First-principles data

silver dicyanamide (Cmcm, orthorhombic), +1% strain applied along the [001] axis; HSE06; calculated lowest direct band-gap energy E_dir: 4.526 eV
Rb2Au3Tl (Pmma); r2SCAN; imaginary part of the interband dielectric function at 0.5 eV: 17; imaginary part of the interband dielectric function at 0.75 eV: 22; imaginary part of the interband dielectric function at 1 eV: 19; imaginary part of the interband dielectric function at 1.25 eV: 19; imaginary part of the interband dielectric function at 1.5 eV: 22; imaginary part of the interband dielectric function at 2 eV: 19
AuAg (Pmma, orthorhombic), 1:1 superlattice; PBEsol; bulk elastic modulus: 145 GPa
Fe2Li4O5 (Cmmm, orthorhombic); r2SCAN + spin-orbit coupling; MCA constant: 0.23 MJ/m³; magnetic anisotropy energy (MAE): 0.071 meV per magnetic atom
Pt4PdCo3 (Cmmm, orthorhombic); r2SCAN; magnetic moment: 1.0 Bohr magnetons per atom
MgPb2S3 (P3m1); r2SCAN; average volume per atom: 30 Å3/atom
TlFeC2O6 (R-3, rhombohedral); r2SCAN+U; electric field gradient V_zz at Tl: -11.5 ×10²¹ V/m²; EFG asymmetry parameter η at the Tl site: 0.00; electric field gradient V_zz at Fe: 1.24 ×10²¹ V/m²; EFG asymmetry parameter η at the Fe site: 0.06; electric field gradient V_zz at C: 2.89 ×10²¹ V/m²; EFG asymmetry parameter η at the C site: 0.01
SnAg4Sr2Ge3 (P-4m2, tetragonal); r2SCAN; imaginary part of the interband dielectric function at 0.5 eV: 65; imaginary part of the interband dielectric function at 0.75 eV: 38; imaginary part of the interband dielectric function at 1 eV: 35; imaginary part of the interband dielectric function at 1.25 eV: 18; imaginary part of the interband dielectric function at 1.5 eV: 10; imaginary part of the interband dielectric function at 2 eV: 6.0
Sr3Rh4Al12 (P63/mmc); r2SCAN; imaginary part of the interband dielectric function at 0.5 eV: 44; imaginary part of the interband dielectric function at 0.75 eV: 52; imaginary part of the interband dielectric function at 1 eV: 27; imaginary part of the interband dielectric function at 1.25 eV: 23; imaginary part of the interband dielectric function at 1.5 eV: 15; imaginary part of the interband dielectric function at 2 eV: 15
GaY3O (Cmcm, orthorhombic); r2SCAN; size of the O NMR quadrupolar coupling C_Q: 0.710 MHz; frequency of the uppermost O NQR line: 0.212 MHz
PbZnCu2S2Se2 (Fmm2, orthorhombic), fixed Cu2ZnGeS2Se2 cell; PBEsol (remark: without LO-TO splitting); highest-frequency Γ mode without LO–TO splitting: 351 1/cm
Pnma Ru2Si(010) on Im-3m Mo(110); r2SCAN+rVV10; work of separation: 5.83 J m-2; shortest interfacial contact distance: 2.53 Å; contact potential difference: 0.15 eV
PtRh6 (C2/m, monoclinic); r2SCAN; calculated energy gap including spin-orbit interaction: 0.00 eV
AlMg14CuO16 (P4/mmm, tetragonal), conduction electrons; r2SCAN + spin-orbit coupling (remark: The undoped crystal's own electrons and holes change the coefficient by 10 μV/K or more up to 10¹⁸ per cm³ at 900 K, and the second set's often at heavier doping and lower temperature too. Those values hang on the gap, and on giving electrons and holes the same relaxation time. r2SCAN usually makes a gap too narrow. HSE06 gives these bands a gap of 2.36 eV); 900 K Seebeck coefficient when doped to 1e+18 carriers per cubic centimeter: -482 μV/K; 900 K Seebeck coefficient when doped to 1e+19 carriers per cubic centimeter: -310 μV/K; 900 K Seebeck coefficient when doped to 1e+20 carriers per cubic centimeter: -134 μV/K
Bi3InO6 (R-3), interstitial O, in the growth that favours it most; r2SCAN with HSE06 band edges (remark: further charges may be stable); ΔH_f (E_F = E_VBM + E_g/2): 0.44 eV
SnAu2MgSr (I-4m2, tetragonal); r2SCAN; imaginary part of the interband dielectric function at 0.5 eV: 50; imaginary part of the interband dielectric function at 0.75 eV: 32; imaginary part of the interband dielectric function at 1 eV: 21; imaginary part of the interband dielectric function at 1.25 eV: 19; imaginary part of the interband dielectric function at 1.5 eV: 20; imaginary part of the interband dielectric function at 2 eV: 19
Ga2AuCuTe4 (Pc, monoclinic); r2SCAN; ρ: 6.62 g/cc; formation energy with respect to competing phases: 24 meV/atom; cohesive energy: 3.05 eV atom⁻¹
Sr2PbO4 (P21/m), at 4 GPa; r2SCAN; lowest optical phonon frequency at Γ (imaginary shown as negative): -139.6 1/cm; mean clamped-ion dielectric constant: 3.699; n_∞ (orientational average): 1.923
wurtzite-derived Mg2PN3(100)/orthorhombic perovskite YScO3(110) stack; r2SCAN+rVV10; work of separation: 2.01 J m-2; shortest interfacial contact distance: 1.90 Å; interface dipole barrier: -1.14 eV
Ni3Pd2GeSi3 (Amm2, orthorhombic), +3.6% shear, axes [010] and [100]; r2SCAN; electronic DOS in a window of about ±0.2 eV centered on the Fermi energy: 0.328 states/eV per atom; E(ε) − E(0): 3.109 meV/atom; shear stress: 2.051 GPa
V2MgK2O7 (P42/mnm, tetragonal); r2SCAN; elastic constant C11: 72.0 GPa; elastic constant C12: 39.6 GPa; elastic constant C13: 21.8 GPa; elastic constant C33: 57.0 GPa; elastic constant C44: 13.1 GPa; elastic constant C66: 28.0 GPa
PtNiS4 (P2/m, monoclinic), calculated at 300 K; r2SCAN+rVV10; median velocity of phonons carrying heat along the best-conducting direction: 2.9 km s⁻¹; median relaxation time τ of the heat carriers in the direction of maximum thermal conductivity: 44 ps
NaCsTe (P4/nmm, tetragonal), Ba-for-Cs substitution (BaCs); HSE06; transition level ε(0/+1) measured from the VBM: 2.84 eV; transition level ε(0/+1) measured down from the CBM: 0.06 eV
Ga2ZnP4H4 (I-4, tetragonal), carriers: holes; HSE06; hole mass m_h along the lowest-mass direction with the HSE06 hybrid functional: 0.63 m₀; HSE06 hole effective mass along the heaviest direction: 0.73 m₀; assured DOS mass m_d* for holes from HSE06: 0.96 m₀; p-type Fermi surface complexity factor calculated with the HSE06 hybrid functional: 1.7; assured N_v*K* for holes (HSE06): 1.7; smallest HSE06-calculated vertical energy distance from the hole band to the next band near the VB edge: 0.04 eV